Calculated properties

monoclinic KZrAsO$_{5}$ (space group C2/c) by r²SCAN → conduction-band effective mass 0.62 mₑ
C6H14N2 (space group P21/c) by r2SCAN+rVV10 → hole eff. mass (18° from [10−1]) 1.0 mₑ, hole eff. mass (15° from [101]) 5.6 mₑ
monoclinic Ti$_{3}$CSe$_{3}$ (space group P2$_{1}$/m) by r²SCAN → imaginary part of the interband dielectric function at 0.5 eV 11, imaginary part of the interband dielectric function at 0.75 eV 9.7, imaginary part of the interband dielectric function at 1 eV 16, imaginary part of the interband dielectric function at 1.25 eV 22, imaginary part of the interband dielectric function at 1.5 eV 16, imaginary part of the interband dielectric function at 2 eV 11
tetragonal iron platinum indium oxide (FePtInO$_{6}$) (space group P4$_{2}$nm) by r2SCAN+U → formation energy -1.13 eV per atom
rhombohedral Zr$_{2}$NiAl$_{3}$ intermetallic (space group R-3m) by r²SCAN → V/N 16.6 Å³ per atom
monoclinic Sr$_{3}$In$_{3}$Al$_{2}$ intermetallic (space group C2/m) by r²SCAN → aluminum electric field gradient (V$_{zz}$) 0.45 ×10²¹ V/m², EFG asymmetry parameter η at the Al site 0.58, unsigned quadrupole coupling constant (QCC) of Al 1.60 MHz, position of the highest-frequency peak in the aluminum NQR spectrum 0.452 MHz
Si3C2S2 (space group P42/nmc) by r2SCAN+D4 → elastic shear modulus 47 GPa, Young's modulus E 114 GPa
hexagonal technetium ruthenium boride (TcRu$_{5}$B$_{12}$) (space group P-62m), spin-orbit: if heavy by isotropic Eliashberg theory in r2SCAN → r2SCAN superconducting transition temperature from isotropic Eliashberg theory including any spin-orbit correction 0.0 K